Calculated properties

Ti2GeO6 (I41/amd) by r2SCAN+rVV10 → conventional cell volume (Z = 4) 398.9 Å³
La3ONTe2 (Pnma) by r2SCAN+rVV10 → cell volume V (28 atoms) 753.2 Å³
CdMg$_{2}$S$_{3}$ (Cm) by PET-OMAD-S (machine-learned potential) → unit cell volume 279.1 Å³, number of formula units Z 2
RbPrCdS$_{3}$ (P6$_{3}$mc) by r²SCAN → cell volume V (12 atoms) 342.5 Å³
Sr$_{2}$TeS (R$\bar{3}$m) by r²SCAN → volume of the conventional unit cell (hexagonal axes) 388.3 Å³, number of formula units Z 3, volume per atom 32.36 Å³
δ-hafnium mononitride by HSE06 → unit-cell volume 92.41 Å³, number of formula units Z 4, volume per atom 11.55 Å³
NiPt$_{3}$Al (Cmcm) by r²SCAN → cell volume V (Z = 4) 279.0 Å³
B4 magnesium selenide by MACE-MPA-0 (machine-learned potential) → volume of the conventional unit cell (Z = 2) 108.5 Å³
GST124 (I$\bar{4}$m2) by PET-OMat-S (machine-learned potential) → unit cell volume 454.3 Å³, number of formula units Z 2, volume per atom 32.45 Å³
BaNi$_{3}$(CO$_{3}$)$_{4}$ (R32) by r2SCAN+U → unit cell volume (hexagonal axes) 642.0 Å³, number of atoms in the cell 60
Ti$_{3}$C$_{2}$N (Immm) by HSE06 → volume of the unit cell (Z = 2) 116.8 Å³
Sn3C2Ge (P3m1) by LDA → cell volume (6 atoms) 111.9 Å³, volume per atom 18.66 Å³
Y$_{5}$Pb$_{3}$ (P6$_{3}$/mcm) by PBEsol → conventional cell volume (16 atoms) 452.4 Å³, volume per atom 28.28 Å³
HfCoIn$_{5}$ (P4/mmm) by HSE06 → volume of the unit cell (Z = 1) 144.6 Å³
MgPt$_{5}$Pd$_{2}$ (I4/mmm) by SevenNet-0 (machine-learned potential) → unit cell volume 250.6 Å³, number of formula units Z 2
NiSe4 (P21/c) by r2SCAN+rVV10 → unit-cell volume 203.7 Å³, number of formula units Z 2
Fe6AlIn3Si6 (P1) by PBEsol → unit cell volume 211.6 Å³, number of atoms in the cell 16
InPS$_{4}$ (I$\bar{4}$) by HSE06+D3 → unit cell volume 277.1 Å³, number of atoms in the cell 12
Ag$_{2}$PdF$_{4}$ (P2$_{1}$/c) by PBEsol → unit cell volume (14 atoms) 197.0 Å³
MgCu$_{4}$In (F$\bar{4}$3m) by r²SCAN → unit cell volume 341.0 Å³, number of formula units Z 4
MgV$_{2}$Rh$_{3}$ (P4/mmm) by HSE06 → unit-cell volume (6 atoms) 83.30 Å³
TiMoAl (F$\bar{4}$3m) by r²SCAN → unit cell volume 225.8 Å³, number of formula units Z 4
fluorite-type PtGa$_{2}$ by PET-MAD-S 1.6 (machine-learned potential) → unit cell volume 210.5 Å³, number of formula units Z 4
aluminum nitride (Fm$\bar{3}$m) by LDA → cell volume V (8 atoms) 64.91 Å³
Rb$_{2}$SrIn (P4/mmm) by HSE06 → unit cell volume 230.8 Å³, number of formula units Z 1
Cu$_{2}$InGaSe$_{4}$ (Pmn2$_{1}$) by r²SCAN → unit cell volume 370.2 Å³, number of atoms in the cell 16
AgInZnSiTe4 (I-4) by PET-MAD-S 1.6 (machine-learned potential) → unit cell volume 531.6 Å³, number of formula units Z 2, volume per atom 33.22 Å³
Sr$_{4}$Au$_{4}$InAg$_{3}$ (P1) by r²SCAN → unit-cell volume 305.4 Å³, number of atoms in the cell 12
Cd5SeTe4 (Imm2) by bond-order (force field) → unit cell volume 652.7 Å³, number of formula units Z 2, volume per atom 32.63 Å³
RbAuSeO2 (C2/c) by PBEsol → conventional cell volume 444.5 Å³, number of formula units Z 4
bismuth tetroxide (P4$_{2}$/mnm) by r²SCAN → unit cell volume 92.45 Å³, number of atoms in the cell 6, volume per atom 15.41 Å³
AgCo$_{2}$InTe$_{6}$ (P1) by r2SCAN+rVV10 → conventional cell volume 1060 Å³, number of atoms in the cell 40